DFT results

crystal & space group & case & theory & calculated Eg [eV] \\
\hline
LiBe₂AlS₄ & #31 & - & DD-r2SCANH & 5.78 \\
Tl₄SnTe₃ & #140 & start: r²SCAN & GW (G₀W₀@r2SCAN) & 0.42 \\
SF2 & P21 & - & r2SCAN+D4 & 2.63 \\
LuMgNi2B8 & Amm2 & - & DFT-r2SCAN & 0.00 \\